First-principles data

When rhombohedral Ag6MgF8 [R-3] is calculated with r2SCAN with spin–orbit coupling (remark: The undoped crystal's own electrons and holes change the coefficient by 10 μV/K or more up to 10¹⁸ per cm³ at 600 K and up to 10²⁰ at 900 K, and the second set's often at heavier doping and lower temperature too. Those values, of which some even have their sign reversed, hang on the gap, and on giving electrons and holes the same relaxation time. r2SCAN usually makes a gap too narrow. HSE06 gives these bands a gap of 2.28 eV; The holes are so heavy that they may hop rather than move in bands, which the calculation assumes), the Seebeck coefficient S (undoped, DOS scattering, 600 K) is -731 μV/K and the Seebeck coefficient S (undoped, DOS scattering, 900 K) is -470 μV/K. We ran r2SCAN with spin–orbit coupling on InGa3As4 [P-43m] (remark: The undoped crystal's own electrons and holes change the coefficient by 10 μV/K or more up to 10¹⁸ per cm³ at 600 K and up to 10¹⁹ at 900 K, and the second set's often at heavier doping and lower temperature too. Those values hang on the gap, and on giving electrons and holes the same relaxation time. r2SCAN usually makes a gap too narrow. HSE06 gives these bands a gap of 0.89 eV) and found that its Seebeck coefficient S (undoped, DOS scattering, 300 K) is -851 μV/K, its Seebeck coefficient S (undoped, DOS scattering, 600 K) is -406 μV/K and its Seebeck coefficient S (undoped, DOS scattering, 900 K) is -259 μV/K. When SnGeSi2 [I-42d] is calculated with HSE06 with spin–orbit coupling, the Seebeck coefficient S (undoped, DOS scattering, 600 K) is 111 μV/K and the Seebeck coefficient S (undoped, DOS scattering, 900 K) is 124 μV/K. When chalcopyrite InAlAs2 [I-42d] is calculated with HSE06 with spin–orbit coupling, the Seebeck coefficient S (undoped, DOS scattering, 900 K) is -874 μV/K. We ran HSE06 with spin–orbit coupling on trigonal HgGeTe [P3m1] and found that its Seebeck coefficient S (undoped, DOS scattering, 300 K) is -5 μV/K, its Seebeck coefficient S (undoped, DOS scattering, 600 K) is -8 μV/K and its Seebeck coefficient S (undoped, DOS scattering, 900 K) is -11 μV/K. When orthorhombic CuMgVO4 [Cmcm] is calculated with r2SCAN with spin–orbit coupling (remark: The undoped crystal's own electrons and holes change the coefficient by 10 μV/K or more up to 10¹⁸ per cm³ at 900 K, and the second set's often at heavier doping and lower temperature too. Those values hang on the gap, and on giving electrons and holes the same relaxation time. r2SCAN usually makes a gap too narrow. HSE06 gives these bands a gap of 2.62 eV), the Seebeck coefficient S (undoped, DOS scattering, 600 K) is 166 μV/K and the Seebeck coefficient S (undoped, DOS scattering, 900 K) is 95 μV/K. When orthorhombic BaLaCuTeS2 [Cmcm] is calculated with HSE06 with spin–orbit coupling, the Seebeck coefficient S (undoped, DOS scattering, 900 K) is -412 μV/K. When monoclinic CdSbP [C2] is calculated with HSE06 with spin–orbit coupling, the Seebeck coefficient S (undoped, DOS scattering, 600 K) is -281 μV/K and the Seebeck coefficient S (undoped, DOS scattering, 900 K) is -246 μV/K. We ran r2SCAN with spin–orbit coupling on monoclinic PdSiSe3 [C2/m] (remark: The undoped crystal's own electrons and holes change the coefficient by 10 μV/K or more up to 10¹⁸ per cm³ at 900 K, and the second set's often at heavier doping and lower temperature too. Those values hang on the gap, and on giving electrons and holes the same relaxation time. r2SCAN usually makes a gap too narrow) and found that its Seebeck coefficient S (undoped, DOS scattering, 600 K) is -906 μV/K and its Seebeck coefficient S (undoped, DOS scattering, 900 K) is -616 μV/K. When tetragonal Sr2CaBN3 [P4/mmm] is calculated with r2SCAN with spin–orbit coupling, the Seebeck coefficient S (undoped, DOS scattering, 900 K) is -670 μV/K. When triclinic C12H2AgBr2N4 [P-1] is calculated with r2SCAN with spin–orbit coupling (remark: The undoped crystal's own electrons and holes change the coefficient by 10 μV/K or more up to 10¹⁸ per cm³ at 300 K, up to 10²⁰ at 600 K and up to 10²⁰ at 900 K, and the second set's often at heavier doping and lower temperature too. Those values hang on the gap, and on giving electrons and holes the same relaxation time. r2SCAN usually makes a gap too narrow. HSE06 gives these bands a gap of 0.55 eV), the Seebeck coefficient S (undoped, DOS scattering, 300 K) is -89 μV/K, the Seebeck coefficient S (undoped, DOS scattering, 600 K) is 34 μV/K and the Seebeck coefficient S (undoped, DOS scattering, 900 K) is 70 μV/K. We ran HSE06 with spin–orbit coupling on β-AuSe [C2/m] and found that its Seebeck coefficient S (undoped, DOS scattering, 300 K) is -123 μV/K, its Seebeck coefficient S (undoped, DOS scattering, 600 K) is -134 μV/K and its Seebeck coefficient S (undoped, DOS scattering, 900 K) is -126 μV/K. When monoclinic HgCdTe2 [Cm] is calculated with r2SCAN with spin–orbit coupling (remark: The undoped crystal's own electrons and holes change the coefficient by 10 μV/K or more up to 10¹⁸ per cm³ at 300 K, up to 10¹⁹ at 600 K and up to 10¹⁹ at 900 K, and the second set's often at heavier doping and lower temperature too. Those values, of which some even have their sign reversed, hang on the gap, and on giving electrons and holes the same relaxation time. r2SCAN usually makes a gap too narrow. HSE06 gives these bands a gap of 0.46 eV), the Seebeck coefficient S (undoped, DOS scattering, 300 K) is -118 μV/K, the Seebeck coefficient S (undoped, DOS scattering, 600 K) is -58 μV/K and the Seebeck coefficient S (undoped, DOS scattering, 900 K) is -45 μV/K. We ran HSE06 with spin–orbit coupling on monoclinic Cu2Ga2TeSe3 [C2] and found that its Seebeck coefficient S (undoped, DOS scattering, 900 K) is -684 μV/K. When hexagonal ZnTe [P63mc] is calculated with r2SCAN with spin–orbit coupling, the Seebeck coefficient S (undoped, DOS scattering, 900 K) is -887 μV/K. We ran r2SCAN with spin–orbit coupling on triclinic ZnGa2Te2S2 [P1] and found that its Seebeck coefficient S (undoped, DOS scattering, 900 K) is -865 μV/K. We ran r2SCAN with spin–orbit coupling on trigonal ZnGeSe2 [P3m1] and found that its Seebeck coefficient S (undoped, DOS scattering, 600 K) is -809 μV/K and its Seebeck coefficient S (undoped, DOS scattering, 900 K) is -472 μV/K. We ran HSE06 with spin–orbit coupling on HgGaSbTe [R3m] and found that its Seebeck coefficient S (undoped, DOS scattering, 300 K) is -102 μV/K, its Seebeck coefficient S (undoped, DOS scattering, 600 K) is -77 μV/K and its Seebeck coefficient S (undoped, DOS scattering, 900 K) is -60 μV/K. We ran r2SCAN with spin–orbit coupling on monoclinic NbO2 [C2/m] (remark: The undoped crystal's own electrons and holes change the coefficient by 10 μV/K or more up to 10²¹ per cm³ at 300 K, up to 10²¹ at 600 K and up to 10²¹ at 900 K, and the second set's often at heavier doping and lower temperature too. Those values, of which some even have their sign reversed, hang on the overlap, and on giving electrons and holes the same relaxation time. r2SCAN can close a real gap. HSE06 gives these bands a gap of 0.33 eV) and found that its Seebeck coefficient S (undoped, DOS scattering, 300 K) is -70 μV/K, its Seebeck coefficient S (undoped, DOS scattering, 600 K) is -80 μV/K and its Seebeck coefficient S (undoped, DOS scattering, 900 K) is -81 μV/K. We ran r2SCAN with spin–orbit coupling on KAg2SbS4 [I-42m] (remark: The undoped crystal's own electrons and holes change the coefficient by 10 μV/K or more up to 10¹⁹ per cm³ at 900 K, and the second set's often at heavier doping and lower temperature too. Those values hang on the gap, and on giving electrons and holes the same relaxation time. r2SCAN usually makes a gap too narrow. HSE06 gives these bands a gap of 1.28 eV) and found that its Seebeck coefficient S (undoped, DOS scattering, 300 K) is -821 μV/K, its Seebeck coefficient S (undoped, DOS scattering, 600 K) is -447 μV/K and its Seebeck coefficient S (undoped, DOS scattering, 900 K) is -317 μV/K. We ran HSE06 with spin–orbit coupling on half-Heusler ZrNiSn [F-43m] and found that its Seebeck coefficient S (undoped, DOS scattering, 300 K) is -720 μV/K, its Seebeck coefficient S (undoped, DOS scattering, 600 K) is -370 μV/K and its Seebeck coefficient S (undoped, DOS scattering, 900 K) is -259 μV/K. When AgAlSe2 [P-4m2] is calculated with r2SCAN with spin–orbit coupling, the Seebeck coefficient S (undoped, DOS scattering, 900 K) is -701 μV/K. We ran r2SCAN with spin–orbit coupling on monoclinic Ba2Mg2Sb3 [C2/m] (remark: The undoped crystal's own electrons and holes change the coefficient by 10 μV/K or more up to 10¹⁸ per cm³ at 600 K and up to 10¹⁹ at 900 K, and the second set's often at heavier doping and lower temperature too. Those values hang on the gap, and on giving electrons and holes the same relaxation time. r2SCAN usually makes a gap too narrow. HSE06 gives these bands a gap of 0.68 eV) and found that its Seebeck coefficient S (undoped, DOS scattering, 300 K) is -50 μV/K, its Seebeck coefficient S (undoped, DOS scattering, 600 K) is 59 μV/K and its Seebeck coefficient S (undoped, DOS scattering, 900 K) is 87 μV/K. We ran r2SCAN with spin–orbit coupling on NdSb [Fm-3m] (remark: The undoped crystal's own electrons and holes change the coefficient by 10 μV/K or more up to 10²¹ per cm³ at 300 K, up to 10²¹ at 600 K and up to 10²¹ at 900 K, and the second set's often at heavier doping and lower temperature too. Those values, of which some even have their sign reversed, hang on the overlap, and on giving electrons and holes the same relaxation time. r2SCAN can close a real gap. In the DFT code and without spin-orbit coupling, HSE06 gives these bands no gap) and found that its Seebeck coefficient S (undoped, DOS scattering, 300 K) is -3 μV/K, its Seebeck coefficient S (undoped, DOS scattering, 600 K) is -7 μV/K and its Seebeck coefficient S (undoped, DOS scattering, 900 K) is -9 μV/K. We ran r2SCAN with spin–orbit coupling on tetragonal Hf2ZrNi4Sb4 [I-42m] (remark: The undoped crystal's own electrons and holes change the coefficient by 10 μV/K or more up to 10¹⁸ per cm³ at 600 K and up to 10¹⁹ at 900 K, and the second set's often at heavier doping and lower temperature too. Those values, of which some even have their sign reversed, hang on the gap, and on giving electrons and holes the same relaxation time. HSE06 gives these bands a gap of 0.87 eV) and found that its Seebeck coefficient S (undoped, DOS scattering, 600 K) is -337 μV/K and its Seebeck coefficient S (undoped, DOS scattering, 900 K) is -290 μV/K. We ran r2SCAN with spin–orbit coupling on orthorhombic BaSr3Si2 [Pmc21] (remark: The undoped crystal's own electrons and holes change the coefficient by 10 μV/K or more up to 10¹⁹ per cm³ at 600 K and up to 10²⁰ at 900 K, and the second set's often at heavier doping and lower temperature too. Those values, of which some even have their sign reversed, hang on the gap, and on giving electrons and holes the same relaxation time. r2SCAN usually makes a gap too narrow. HSE06 gives these bands a gap of 0.56 eV) and found that its Seebeck coefficient S (undoped, DOS scattering, 300 K) is -408 μV/K, its Seebeck coefficient S (undoped, DOS scattering, 600 K) is -251 μV/K and its Seebeck coefficient S (undoped, DOS scattering, 900 K) is -194 μV/K. When tetragonal ThSiSe [I4/mmm] is calculated with r2SCAN with spin–orbit coupling (remark: The undoped crystal's own electrons and holes change the coefficient by 10 μV/K or more up to 10²⁰ per cm³ at 300 K, up to 10²¹ at 600 K and up to 10²¹ at 900 K, and the second set's often at heavier doping and lower temperature too. Those values hang on the overlap, and on giving electrons and holes the same relaxation time. r2SCAN can close a real gap. HSE06 gives these bands no gap), the Seebeck coefficient S (undoped, DOS scattering, 600 K) is 28 μV/K and the Seebeck coefficient S (undoped, DOS scattering, 900 K) is 26 μV/K. We ran r2SCAN with spin–orbit coupling on rhombohedral Zn2P2Se6 [R-3] and found that its Seebeck coefficient S (undoped, DOS scattering, 900 K) is -915 μV/K. We ran HSE06 with spin–orbit coupling on rhombohedral HgCd4S5 [R3m] and found that its Seebeck coefficient S (undoped, DOS scattering, 900 K) is -842 μV/K. We ran HSE06 with spin–orbit coupling on Ag2In2Se3S [C2] and found that its Seebeck coefficient S (undoped, DOS scattering, 600 K) is -972 μV/K and its Seebeck coefficient S (undoped, DOS scattering, 900 K) is -646 μV/K. When monoclinic Ca6Te5Se [C2/m] is calculated with r2SCAN with spin–orbit coupling, the Seebeck coefficient S (undoped, DOS scattering, 900 K) is -65 μV/K. When monoclinic Sr6Se5 [C2/m] is calculated with HSE06 with spin–orbit coupling, the Seebeck coefficient S (undoped, DOS scattering, 600 K) is -610 μV/K and the Seebeck coefficient S (undoped, DOS scattering, 900 K) is -409 μV/K.